First-principles data

| compound | space group | system | theory | remark | result |
|---|---|---|---|---|---|
| lead tin sulfide Pb4SnS5 | C2/m | neutral sulfur interstitial (S(i)), 30-atom cell, from the pure elements | PET-OMAD-S (machine-learned potential) | doubtful: it includes the strain energy of another functional's geometry | E_form 1.21 eV |
| HfSn3S5Se3 | Pm | sheet, 1 layer | rVV10 | - | E_form -0.58 eV atom⁻¹ |
| La-Co-Ni compound LaCoNi | P-6m2 | neutral nitrogen interstitial (N(i)), 24-atom cell | MVS | doubtful: the average over energy may be far from the value at the Fermi level itself, and can even change the other way | electronic DOS in a window of about ±0.4 eV centered on the Fermi energy 1.013 states/eV per atom |
| ScNb2Pt9 | P4/mmm | - | r2SCAN | - | plasma energy 2.55 eV; vF,rms 2.46 ×10⁵ m/s; resistivity–mean free path product (ρλ) 20.9 ×10⁻¹⁶ Ω m²; plasma frequency along the direction where it is lowest 1.60 eV; max. plasma freq. 2.92 eV; ρ0λ along the best axis 15.9 ×10⁻¹⁶ Ω m² |
| platinum aluminum antimonide Pt5AlSb | P4/mmm | - | r2SCAN | - | wavelength of the dip in R(λ) 610 nm; R_min at the reflectivity dip 65 % |
| Li-Sc-Rh-Ga compound Li19Sc4RhGa8 | F-43m | - | r2SCAN | - | volume 16.1 Å3/atom |
| Rb2KVS4 | Pmmn | - | r²SCAN+rVV10 | - | electron effective mass 1.80 m0 |
| Hf4C2BiP | P-6m2 | - | r2SCAN | - | plasma energy 3.94 eV; vF,rms 4.82 ×10⁵ m/s; resistivity–mean free path product (ρλ) 16.9 ×10⁻¹⁶ Ω m²; plasma frequency along the direction where it is lowest 1.59 eV; max. plasma freq. 4.70 eV; ρ0λ along the best axis 12.2 ×10⁻¹⁶ Ω m² |